DFT results

HfPd2Zn2 [C2/c] was studied in r2SCAN meta-GGA, where its color coordinate L* equals 78, its redness (a*) equals 2, its b* equals 4 and its CIELAB chroma C* equals 5.

Within r2SCAN meta-GGA, W10GeSi5 [I422] is found to have a mean W Bader volume of 15.0 Å³, a mean Ge Bader volume of 14.0 Å³ and a mean Si Bader volume of 13.3 Å³.

Within r2SCAN meta-GGA, YRuSn3 [I4mm] is found to have a real permittivity ε′ at 633 nm of 1.5 and an ε_2 at 633 nm of 24.

Within r2SCAN meta-GGA, SnB2O3F2 [P31m] is found to have a largest linear electro-optic coefficient of 4.90 pm/V, a maximum electro-optic figure of merit n³r of 27.7 pm/V and a largest n³r divided by the dielectric constant along the field of 3.40 pm/V.

Within HSE06 hybrid DFT, the vacancy-phosphorus pair (V_Si–P_Si) in beta-trisilicon tetranitride (remark: the host may rearrange around P_Si–v_Si(+1); P_Si–v_Si can rearrange into a lower defect; v_Si can rearrange into a lower defect) is found to have a complex binding energy (energy released on pairing) for P_Si (q = +1) + V_Si (q = 0) → (P_Si-V_Si) (q = +1) of 0.59 eV.

Within r2SCAN meta-GGA, Te substituting for Si at the MoSi2(110)/Si(001) interface (at a coverage of 1.12 × 10¹⁴ atoms cm⁻²) (remark: an idealized interface; this method failed its lab check) is found to have an n-type Schottky barrier Φ_Bn of 0.24 eV and a valence-band Schottky barrier of 0.54 eV.

BaSrPdIn [R3m] was studied in r2SCAN+rVV10, where its E_exf per unit area equals 31.1 meV/Å², its E_exf per atom equals 149 meV/atom, its exfoliation energy E_exf referenced to a more stable stacking sequence equals 31.6 meV/Å², its single-layer electronic density of states at the Fermi energy equals 0.78 per eV per atom and its vacuum potential jump across the isolated layer equals 0.03 eV.

Ti5Nb4Ir [P4/mmm] was studied in GGA-PBEsol, where its volume equals 16 Å3/atom.